Simulation summary

Crystal, Space group, Theory, Result
Ag1 Ti1 Zn1, P63/mmc, DFT (PBEsol), unit cell volume (6 atoms) 91.98 Å³
K2SrZn2Se2S2, Cm, r2SCAN meta-GGA, conventional cell volume 487.7 Å³; number of atoms in the cell 18; volume per atom 27.10 Å³
Mn1 O1 Zr3, Cmcm, r2SCAN+rVV10, unit cell volume 320.3 Å³; number of atoms in the cell 20
Cd1 Cu1 Pr1, P-62m, r2SCAN meta-GGA, unit cell volume (9 atoms) 203.2 Å³
CdGa2SeS3, P2, HSE06+D3, unit cell volume (14 atoms) 315.4 Å³
KAuZrTe2Se, P21/m, r2SCAN+rVV10, cell volume V 346.0 Å³; number of formula units Z 2
PbBi2O4, Cmcm, r2SCAN+rVV10, unit-cell volume (28 atoms) 486.9 Å³
As2 Be1 Sr2, Cmc21, HSE12s, volume of the unit cell 532.9 Å³; number of formula units Z 4
Al4 As3 In2 P3, P3m1, HSE06 hybrid DFT, cell volume V (Z = 1) 279.9 Å³; volume per atom 23.33 Å³
Mg3HgTe4, I-42m, r2SCAN meta-GGA, cell volume (16 atoms) 546.7 Å³; volume per atom 34.17 Å³
Cl6 Ge1 K1 Li1, F-43m, r2SCAN+rVV10, unit-cell volume 865.0 Å³; number of atoms in the cell 36; volume per atom 24.03 Å³
H4 Na2 Pd1, I4/mmm, r2SCAN meta-GGA, cell volume V (14 atoms) 179.8 Å³
Ba(BF4)3, P63/m, r2SCAN meta-GGA, unit cell volume 491.5 Å³; number of atoms in the cell 32
Pd1 Ta8, I4/mmm, HSE06 hybrid DFT, volume of the conventional unit cell 318.0 Å³; number of atoms in the cell 18
Al4 As3 Ga4 P5, Pmm2, DFT (PBEsol), cell volume 339.1 Å³; number of formula units Z 1
VAs2 (vanadium diarsenide), I4/mmm, HSE06 hybrid DFT, unit-cell volume 88.94 Å³; number of formula units Z 2
Ca1 Ge1 Li2 Se4, I-42m, r2SCAN meta-GGA, unit cell volume (Z = 2) 369.1 Å³; volume per atom 23.07 Å³
Na6Se2O8FCl, Fm-3m, SevenNet-l3i5 (machine-learned potential), volume of the conventional unit cell 1157 Å³; number of atoms in the cell 72; volume per atom 16.07 Å³
Al1 Co2 Fe1, P4/mmm, DFT (PBE), unit-cell volume 46.32 Å³; number of formula units Z 1
Sc2InAlN4, Pmmm, PET-OMat-S (machine-learned potential), unit-cell volume (8 atoms) 89.61 Å³
WGeSi, I4mm, r2SCAN meta-GGA, volume of the conventional unit cell (6 atoms) 85.35 Å³; volume per atom 14.22 Å³
CaSrSc4O8, P-31m, r2SCAN meta-GGA, cell volume (14 atoms) 229.3 Å³
Zr2TiZn3, P4/mmm, PET-MAD-S 1.6 (machine-learned potential), cell volume (Z = 1) 103.9 Å³
Co2 Hf3 Zn3, P-62m, r2SCAN meta-GGA, unit cell volume 129.2 Å³; number of atoms in the cell 8